DFT results

GGA-PBEsol gives Sc2BiSe [No. 166] a cell volume V (hexagonal axes, 12 atoms) of 272.2 Å³.
r2SCAN+rVV10 predicts that Mg4ZrN4 [P-1] has a conventional cell volume (18 atoms) of 228.6 Å³.
r2SCAN+rVV10 gives CoTeCl [P63/mmc] a cell volume V of 271.8 Å³ and a number of atoms in the cell of 12.
rev-vdW-DF2 predicts that HgSnS2 [R3m] has a unit-cell volume (hexagonal axes) of 335.7 Å³ and a number of atoms in the cell of 12.
PET-OMat-S (machine-learned potential) predicts that Na2ThSb2 [P-3m1] has a unit cell volume of 160.5 Å³, a number of atoms in the cell of 5 and a volume per atom of 32.10 Å³.
r²SCAN predicts that Ir2Ga2Si [No. 60] has a cell volume (40 atoms) of 598.4 Å³.
r2SCAN+U predicts that NaSr8Cu3(AsO4)7(SO4) [No. 1] has a volume of the conventional unit cell (52 atoms) of 802.9 Å³.
r²SCAN gives Ac4Tc6O19 [I23] a unit-cell volume of 772.6 Å³, a number of atoms in the cell of 58 and a volume per atom of 13.32 Å³.
r2SCAN0 gives AlPO4 [No. 9] a unit cell volume of 334.6 Å³ and a number of atoms in the cell of 24.
GGA-PBEsol predicts that AuAlSe2 [No. 122] has a unit cell volume (Z = 4) of 381.6 Å³.
GGA-PBEsol predicts that La4ScGa3O12 [No. 2] has a unit cell volume of 241.7 Å³ and a number of formula units Z of 1.
rVV10 gives TaMoWReSe8 [No. 25] a unit cell volume of 257.2 Å³ and a number of atoms in the cell of 12.
r²SCAN gives Ta2Ni [No. 129] a cell volume (Z = 2) of 93.05 Å³.
r²SCAN gives AgAuN2O6 [No. 3] a cell volume of 134.0 Å³, a number of formula units Z of 1 and a volume per atom of 13.40 Å³.
r²SCAN gives ThSiS [P4/nmm] a unit cell volume (6 atoms) of 132.5 Å³.
r²SCAN gives BeCdSn2P4 [No. 82] a unit-cell volume (16 atoms) of 360.8 Å³.
r²SCAN predicts that Ag12AuIn3 [P4/mmm] has a unit-cell volume (16 atoms) of 289.8 Å³ and a volume per atom of 18.11 Å³.
r²SCAN gives La2Hg5Ga3 [No. 65] a unit cell volume of 493.0 Å³ and a number of atoms in the cell of 20.
r²SCAN gives NaPF6 [P42/mcm] a unit-cell volume (16 atoms) of 185.0 Å³.
r²SCAN gives h-ScN [No. 194] a cell volume of 53.57 Å³, a number of atoms in the cell of 4 and a volume per atom of 13.39 Å³.
r²SCAN predicts that ZrW2 [Fd-3m] has a unit-cell volume (24 atoms) of 444.5 Å³.
SevenNet-l3i5 (machine-learned potential) predicts that ZrNb4Co [No. 123] has a cell volume (Z = 1) of 106.0 Å³.
GGA-PBEsol gives half-Heusler TiIrAs [No. 216] a unit-cell volume (12 atoms) of 202.8 Å³.
GGA-PBEsol gives Sn3Si2 [No. 44] (remark: doubtful: it relaxed to a cell whose proportions differ from the given one's by over 8%) a cell volume V (20 atoms) of 565.9 Å³.
r²SCAN predicts that BaHfCl6 [No. 148] has a unit cell volume (hexagonal axes, Z = 3) of 737.5 Å³ and a volume per atom of 30.73 Å³.
r²SCAN predicts that LaHfPd4Al2 [No. 187] has a cell volume (Z = 1) of 149.9 Å³ and a volume per atom of 18.74 Å³.
GGA-PBEsol predicts that zircon-type ScAsO4 [I41/amd] has a unit cell volume (Z = 4) of 279.2 Å³ and a volume per atom of 11.63 Å³.
CHGNet 0.3.0 (machine-learned potential) gives Cd2MnO4 [No. 69] a volume of the unit cell of 333.8 Å³ and a number of atoms in the cell of 28.
HSE predicts that Mn2CuGe [No. 123] (remark: doubtful: it relaxed to a cell whose proportions differ from the given one's by over 8%) has a volume of the unit cell of 61.30 Å³ and a number of formula units Z of 1.
GGA-PBEsol predicts that YAlGe [No. 63] has a cell volume (Z = 4) of 238.0 Å³ and a volume per atom of 19.84 Å³.
r2SCAN+U+rVV10 predicts that FeBr2F [No. 71] has a volume of the unit cell (Z = 2) of 178.0 Å³.
vdW-DF2 predicts that Ge5S2Se3 [No. 139] has a unit cell volume of 498.8 Å³ and a number of formula units Z of 2.